Ni4PdCo in P2/m, no. 10; rMS-RPBEl (remark: doubtful: it includes the strain energy of another functional's geometry); enthalpy of mixing ΔH_mix from the I4/mmm end members CoNi2 and PdNi2: 20.11 meV atom⁻¹